{"compound": "TiP2S6", "space_group": "Fdd2, No. 43", "method": "r²SCAN", "non-polar reference's energy above the crystal [meV/atom]": 582}